Simulation summary

cubic aluminum phosphide | PBE | unit cell volume (Z = 4) 166.9 Å³
RhCuZn2Sb2 in I-42d | r2SCAN+rVV10 | unit cell volume 438.2 Å³ | number of formula units Z 4
CrPt4NiP in P4/mmm | HSE06 (remark: doubtful) | cell volume V (Z = 1) 102.2 Å³
V4ReCu3As4 in I4mm | HSEsol | conventional cell volume (Z = 2) 333.7 Å³
Y3Pd3Zn8 in Immm | r2SCAN | unit cell volume (Z = 2) 490.8 Å³
LiCuSc2Se4 in I-42m | PET-OMat-S (machine-learned potential) | unit cell volume 409.6 Å³ | number of atoms in the cell 16
Al3PAs2 in P3m1 | PBEsol | cell volume 132.4 Å³ | number of atoms in the cell 6 | volume per atom 22.07 Å³
Y3GaC in Pm-3m | HSE06 | unit-cell volume (5 atoms) 114.2 Å³